Within r²SCAN+SOC, p-type transport in monoclinic Ag2CdGeSe3Te in Cm, no. 8 (remark: The undoped crystal's own electrons and holes change the coefficient by 10 μV/K or more up to 10¹⁸ per cm³ at 300 K, up to 10¹⁹ at 600 K and up to 10²⁰ at 900 K, and the second set's often at heavier doping and lower temperature too. Those values, of which some even have their sign reversed, hang on the gap, and on giving electrons and holes the same relaxation time. r2SCAN usually makes a gap too narrow. HSE06 gives these bands a gap of 0.65 eV) is found to have a Seebeck coefficient at 300 K (doping 1e+18 per cm³) of 403 μV/K, a Seebeck coefficient at 300 K (doping 1e+19 per cm³) of 272 μV/K, a Seebeck coefficient at 300 K (doping 1e+20 per cm³) of 138 μV/K and a Seebeck coefficient at 300 K (doping 1e+21 per cm³) of 57 μV/K.
Holes in Na3BO3 in P21/c was studied in HSE06+SOC (remark: The holes are so heavy that they may hop rather than move in bands, which the calculation assumes), where its Seebeck coefficient at 300 K (doping 1e+18 per cm³) equals 761 μV/K, its Seebeck coefficient at 300 K (doping 1e+19 per cm³) equals 562 μV/K, its Seebeck coefficient at 300 K (doping 1e+20 per cm³) equals 365 μV/K and its Seebeck coefficient at 300 K (doping 1e+21 per cm³) equals 173 μV/K.
Mobile electrons in monoclinic RbH2PO4·H2O in P21/c, no. 14 was studied in r²SCAN+SOC, where its Seebeck coefficient at 300 K (doping 1e+18 per cm³) equals -405 μV/K, its Seebeck coefficient at 300 K (doping 1e+19 per cm³) equals -214 μV/K and its Seebeck coefficient at 300 K (doping 1e+20 per cm³) equals -69 μV/K.
Mobile electrons in trigonal BaO2SrTe2Zn2 in P3m1, no. 156 was studied in HSE06+SOC, where its Seebeck coefficient at 300 K (doping 1e+18 per cm³) equals -300 μV/K, its Seebeck coefficient at 300 K (doping 1e+19 per cm³) equals -125 μV/K and its Seebeck coefficient at 300 K (doping 1e+20 per cm³) equals -61 μV/K.
Within HSE06+SOC, holes in PbSn3Te4 in Cmmm is found to have a Seebeck coefficient at 300 K (doping 1e+18 per cm³) of 97 μV/K, a Seebeck coefficient at 300 K (doping 1e+19 per cm³) of 84 μV/K, a Seebeck coefficient at 300 K (doping 1e+20 per cm³) of 81 μV/K and a Seebeck coefficient at 300 K (doping 1e+21 per cm³) of 36 μV/K.
Within r²SCAN+SOC, mobile electrons in monoclinic AlCuO8S2 in C2/m, no. 12 is found to have a Seebeck coefficient at 300 K (doping 1e+18 per cm³) of -438 μV/K, a Seebeck coefficient at 300 K (doping 1e+19 per cm³) of -245 μV/K, a Seebeck coefficient at 300 K (doping 1e+20 per cm³) of -87 μV/K and a Seebeck coefficient at 300 K (doping 1e+21 per cm³) of -19 μV/K.
Within r²SCAN+SOC, p-type transport in monoclinic HfN3P in C2/c, no. 15 is found to have a Seebeck coefficient at 300 K (doping 1e+18 per cm³) of 560 μV/K, a Seebeck coefficient at 300 K (doping 1e+19 per cm³) of 363 μV/K, a Seebeck coefficient at 300 K (doping 1e+20 per cm³) of 178 μV/K and a Seebeck coefficient at 300 K (doping 1e+21 per cm³) of 60 μV/K.
Within r²SCAN+SOC, p-type transport in orthorhombic AlF6In3 in Fmmm, no. 69 (remark: The undoped crystal's own electrons and holes change the coefficient by 10 μV/K or more up to 10¹⁸ per cm³ at 900 K, and the second set's often at heavier doping and lower temperature too. Those values hang on the gap, and on giving electrons and holes the same relaxation time. r2SCAN usually makes a gap too narrow. HSE06 gives these bands a gap of 1.75 eV) is found to have a Seebeck coefficient at 300 K (doping 1e+18 per cm³) of 545 μV/K, a Seebeck coefficient at 300 K (doping 1e+19 per cm³) of 349 μV/K, a Seebeck coefficient at 300 K (doping 1e+20 per cm³) of 165 μV/K and a Seebeck coefficient at 300 K (doping 1e+21 per cm³) of 35 μV/K.
P-type transport in rhombohedral Ga2O5Zn2 in R3m, no. 160 was studied in r²SCAN+SOC, where its Seebeck coefficient at 300 K (doping 1e+18 per cm³) equals 703 μV/K, its Seebeck coefficient at 300 K (doping 1e+19 per cm³) equals 505 μV/K, its Seebeck coefficient at 300 K (doping 1e+20 per cm³) equals 310 μV/K and its Seebeck coefficient at 300 K (doping 1e+21 per cm³) equals 130 μV/K.
Within HSE06+SOC, holes in Sr2PdF6 in Cmce (remark: The holes are so heavy that they may hop rather than move in bands, which the calculation assumes) is found to have a Seebeck coefficient at 300 K (doping 1e+18 per cm³) of 793 μV/K, a Seebeck coefficient at 300 K (doping 1e+19 per cm³) of 595 μV/K, a Seebeck coefficient at 300 K (doping 1e+20 per cm³) of 396 μV/K and a Seebeck coefficient at 300 K (doping 1e+21 per cm³) of 196 μV/K.
Mobile electrons in triclinic BLaN2 in P-1, no. 2 was studied in r²SCAN+SOC, where its Seebeck coefficient at 300 K (doping 1e+18 per cm³) equals -592 μV/K, its Seebeck coefficient at 300 K (doping 1e+19 per cm³) equals -395 μV/K, its Seebeck coefficient at 300 K (doping 1e+20 per cm³) equals -205 μV/K and its Seebeck coefficient at 300 K (doping 1e+21 per cm³) equals -66 μV/K.
Electrons in Cu2MgSiTeSe3 in Cm was studied in HSE06+SOC, where its Seebeck coefficient at 300 K (doping 1e+18 per cm³) equals -273 μV/K, its Seebeck coefficient at 300 K (doping 1e+19 per cm³) equals -108 μV/K and its Seebeck coefficient at 300 K (doping 1e+20 per cm³) equals -49 μV/K.
Within r²SCAN+SOC, mobile electrons in monoclinic As2Ge3P in C2/m, no. 12 (remark: The undoped crystal's own electrons and holes change the coefficient by 10 μV/K or more up to 10¹⁸ per cm³ at 600 K and up to 10¹⁹ at 900 K, and the second set's often at heavier doping and lower temperature too. Those values hang on the gap, and on giving electrons and holes the same relaxation time. r2SCAN usually makes a gap too narrow. HSE06 gives these bands a gap of 0.98 eV) is found to have a Seebeck coefficient at 300 K (doping 1e+18 per cm³) of -501 μV/K, a Seebeck coefficient at 300 K (doping 1e+19 per cm³) of -308 μV/K, a Seebeck coefficient at 300 K (doping 1e+20 per cm³) of -148 μV/K and a Seebeck coefficient at 300 K (doping 1e+21 per cm³) of -49 μV/K.
Holes in MgSnP2 in I-42d was studied in r²SCAN+SOC, where its Seebeck coefficient at 300 K (doping 1e+18 per cm³) equals 515 μV/K, its Seebeck coefficient at 300 K (doping 1e+19 per cm³) equals 327 μV/K, its Seebeck coefficient at 300 K (doping 1e+20 per cm³) equals 174 μV/K and its Seebeck coefficient at 300 K (doping 1e+21 per cm³) equals 67 μV/K.
Within r²SCAN+SOC, holes in LiBaSb in P63/mmc (remark: The undoped crystal's own electrons and holes change the coefficient by 10 μV/K or more up to 10¹⁸ per cm³ at 900 K, and the second set's often at heavier doping and lower temperature too. Those values hang on the gap, and on giving electrons and holes the same relaxation time. r2SCAN usually makes a gap too narrow. HSE06 gives these bands a gap of 1.04 eV) is found to have a Seebeck coefficient at 300 K (doping 1e+18 per cm³) of 399 μV/K, a Seebeck coefficient at 300 K (doping 1e+19 per cm³) of 213 μV/K, a Seebeck coefficient at 300 K (doping 1e+20 per cm³) of 73 μV/K and a Seebeck coefficient at 300 K (doping 1e+21 per cm³) of 21 μV/K.
P-type transport in tetragonal iron trialuminide (FeAl3) in P42/mnm, no. 136 was studied in HSE06+SOC, where its Seebeck coefficient at 300 K (doping 1e+18 per cm³) equals 478 μV/K, its Seebeck coefficient at 300 K (doping 1e+19 per cm³) equals 282 μV/K, its Seebeck coefficient at 300 K (doping 1e+20 per cm³) equals 108 μV/K and its Seebeck coefficient at 300 K (doping 1e+21 per cm³) equals 28 μV/K.
Within HSE06+SOC, p-type transport in rhombohedral InS2Sc in R-3m, no. 166 is found to have a Seebeck coefficient at 300 K (doping 1e+18 per cm³) of 371 μV/K, a Seebeck coefficient at 300 K (doping 1e+19 per cm³) of 184 μV/K and a Seebeck coefficient at 300 K (doping 1e+20 per cm³) of 54 μV/K.
Mobile electrons in monoclinic O11Se2V2 in C2/c, no. 15 was studied in r²SCAN+SOC, where its Seebeck coefficient at 300 K (doping 1e+18 per cm³) equals -639 μV/K, its Seebeck coefficient at 300 K (doping 1e+19 per cm³) equals -441 μV/K, its Seebeck coefficient at 300 K (doping 1e+20 per cm³) equals -250 μV/K and its Seebeck coefficient at 300 K (doping 1e+21 per cm³) equals -96 μV/K.
Electrons in RbSc5Te8 in C2/m was studied in r²SCAN+SOC (remark: The undoped crystal's own electrons and holes change the coefficient by 10 μV/K or more up to 10¹⁹ per cm³ at 600 K and up to 10²⁰ at 900 K, and the second set's often at heavier doping and lower temperature too. Those values, of which some even have their sign reversed, hang on the gap, and on giving electrons and holes the same relaxation time. r2SCAN usually makes a gap too narrow. HSE06 gives these bands a gap of 0.71 eV), where its Seebeck coefficient at 300 K (doping 1e+18 per cm³) equals -568 μV/K, its Seebeck coefficient at 300 K (doping 1e+19 per cm³) equals -371 μV/K, its Seebeck coefficient at 300 K (doping 1e+20 per cm³) equals -184 μV/K and its Seebeck coefficient at 300 K (doping 1e+21 per cm³) equals -48 μV/K.
Within r²SCAN+SOC, p-type transport in monoclinic copper germanium selenide (Cu2GeSe3) in Cc, no. 9 (remark: The undoped crystal's own electrons and holes change the coefficient by 10 μV/K or more up to 10¹⁹ per cm³ at 300 K, up to 10²⁰ at 600 K and up to 10²⁰ at 900 K, and the second set's often at heavier doping and lower temperature too. Those values, of which some even have their sign reversed, hang on the gap, and on giving electrons and holes the same relaxation time. r2SCAN usually makes a gap too narrow. HSE06 gives these bands a gap of 0.42 eV) is found to have a Seebeck coefficient at 300 K (doping 1e+18 per cm³) of -5 μV/K, a Seebeck coefficient at 300 K (doping 1e+19 per cm³) of 205 μV/K, a Seebeck coefficient at 300 K (doping 1e+20 per cm³) of 140 μV/K and a Seebeck coefficient at 300 K (doping 1e+21 per cm³) of 56 μV/K.
Within r²SCAN+SOC, mobile electrons in monoclinic Cd2HgS3 in Cc, no. 9 is found to have a Seebeck coefficient at 300 K (doping 1e+18 per cm³) of -222 μV/K, a Seebeck coefficient at 300 K (doping 1e+19 per cm³) of -77 μV/K and a Seebeck coefficient at 300 K (doping 1e+20 per cm³) of -23 μV/K.
Electrons in TaO2 in Pbca was studied in HSE06+SOC, where its Seebeck coefficient at 300 K (doping 1e+18 per cm³) equals -418 μV/K, its Seebeck coefficient at 300 K (doping 1e+19 per cm³) equals -228 μV/K and its Seebeck coefficient at 300 K (doping 1e+20 per cm³) equals -78 μV/K.
Within r²SCAN+SOC, holes in beta-MoGe2 in I4/mmm (remark: The undoped crystal's own electrons and holes change the coefficient by 10 μV/K or more up to 10²⁰ per cm³ at 300 K, up to 10²¹ at 600 K and up to 10²¹ at 900 K, and the second set's often at heavier doping and lower temperature too. Those values, of which some even have their sign reversed, hang on the overlap, and on giving electrons and holes the same relaxation time. HSE06 gives these bands no gap) is found to have a Seebeck coefficient at 300 K (doping 1e+18 per cm³) of -13 μV/K, a Seebeck coefficient at 300 K (doping 1e+19 per cm³) of -13 μV/K, a Seebeck coefficient at 300 K (doping 1e+20 per cm³) of -11 μV/K and a Seebeck coefficient at 300 K (doping 1e+21 per cm³) of 13 μV/K.
Mobile electrons in monoclinic BaF8In2 in C2/m, no. 12 was studied in HSE06+SOC, where its Seebeck coefficient at 300 K (doping 1e+18 per cm³) equals -399 μV/K, its Seebeck coefficient at 300 K (doping 1e+19 per cm³) equals -208 μV/K and its Seebeck coefficient at 300 K (doping 1e+20 per cm³) equals -66 μV/K.
Mobile electrons in orthorhombic bismuth indate (BiInO3) in Pcca, no. 54 was studied in HSE06+SOC, where its Seebeck coefficient at 300 K (doping 1e+18 per cm³) equals -358 μV/K, its Seebeck coefficient at 300 K (doping 1e+19 per cm³) equals -172 μV/K and its Seebeck coefficient at 300 K (doping 1e+20 per cm³) equals -50 μV/K.
Within HSE06+SOC, mobile electrons in cubic sodium hexafluorophosphate (NaPF6) in Fm-3m, no. 225 is found to have a Seebeck coefficient at 300 K (doping 1e+18 per cm³) of -435 μV/K, a Seebeck coefficient at 300 K (doping 1e+19 per cm³) of -242 μV/K and a Seebeck coefficient at 300 K (doping 1e+20 per cm³) of -85 μV/K.
P-type transport in portlandite calcium dihydroxide was studied in r²SCAN+SOC, where its Seebeck coefficient at 300 K (doping 1e+18 per cm³) equals 695 μV/K, its Seebeck coefficient at 300 K (doping 1e+19 per cm³) equals 497 μV/K, its Seebeck coefficient at 300 K (doping 1e+20 per cm³) equals 302 μV/K and its Seebeck coefficient at 300 K (doping 1e+21 per cm³) equals 127 μV/K.
Within r²SCAN+SOC, electrons in LiYSe2 in R-3m is found to have a Seebeck coefficient at 300 K (doping 1e+18 per cm³) of -517 μV/K, a Seebeck coefficient at 300 K (doping 1e+19 per cm³) of -320 μV/K, a Seebeck coefficient at 300 K (doping 1e+20 per cm³) of -141 μV/K and a Seebeck coefficient at 300 K (doping 1e+21 per cm³) of -38 μV/K.
Within HSE06+SOC, mobile electrons in monoclinic BF3S2 in C2/c, no. 15 is found to have a Seebeck coefficient at 300 K (doping 1e+18 per cm³) of -695 μV/K, a Seebeck coefficient at 300 K (doping 1e+19 per cm³) of -497 μV/K, a Seebeck coefficient at 300 K (doping 1e+20 per cm³) of -300 μV/K and a Seebeck coefficient at 300 K (doping 1e+21 per cm³) of -116 μV/K.
P-type transport in monoclinic O8V2W in Cm, no. 8 was studied in HSE06+SOC, where its Seebeck coefficient at 300 K (doping 1e+18 per cm³) equals 644 μV/K, its Seebeck coefficient at 300 K (doping 1e+19 per cm³) equals 446 μV/K, its Seebeck coefficient at 300 K (doping 1e+20 per cm³) equals 250 μV/K and its Seebeck coefficient at 300 K (doping 1e+21 per cm³) equals 93 μV/K.
Holes in L12 LuAl3 in Pm-3m was studied in HSE06+SOC, where its Seebeck coefficient at 300 K (doping 1e+18 per cm³) equals 1 μV/K, its Seebeck coefficient at 300 K (doping 1e+19 per cm³) equals 1 μV/K, its Seebeck coefficient at 300 K (doping 1e+20 per cm³) equals 1 μV/K and its Seebeck coefficient at 300 K (doping 1e+21 per cm³) equals 0 μV/K.
Mobile electrons in orthorhombic titanium diphosphide (TiP2) in Pnma, no. 62 was studied in r²SCAN+SOC (remark: The undoped crystal's own electrons and holes change the coefficient by 10 μV/K or more up to 10²¹ per cm³ at 300 K, up to 10²¹ at 600 K and up to 10²¹ at 900 K, and the second set's often at heavier doping and lower temperature too. Those values hang on the overlap, and on giving electrons and holes the same relaxation time. r2SCAN can close a real gap), where its Seebeck coefficient at 300 K (doping 1e+18 per cm³) equals -5 μV/K and its Seebeck coefficient at 300 K (doping 1e+21 per cm³) equals -27 μV/K.